* BaPdAl (space group P4/nmm): r2SCAN+rVV10 lightness (L*) 84, CIELAB a* 0.00, colour coordinate b* 9, CIELAB chroma 9
* NbVC (space group P3m1): r²SCAN lightness (L*) 79, colour coordinate b* 1, CIELAB chroma 1
* ScNiSi2 (space group Immm): r²SCAN lightness (L*) 76, CIELAB a* 0.00, colour coordinate b* 0.00, CIELAB chroma 0.00
* Fe₄Ni₃ (space group I4/mmm): r²SCAN lightness (L*) 82, CIELAB a* -1, colour coordinate b* 4, CIELAB chroma 4
* V₃MoMn₄ (space group Pmmm): r²SCAN lightness (L*) 75, CIELAB a* 1, colour coordinate b* -3, CIELAB chroma 3
* IrPd2In3 (space group Cmmm): r²SCAN lightness (L*) 69, CIELAB a* 1, colour coordinate b* -1, CIELAB chroma 2
* AgAu₇Ga₂ (space group I4/mmm): r²SCAN lightness (L*) 93, CIELAB a* -3, colour coordinate b* 19, CIELAB chroma 19
* Sc3RuPd2 (space group P4/mmm): r²SCAN lightness (L*) 72, CIELAB a* 6, colour coordinate b* 7, CIELAB chroma 9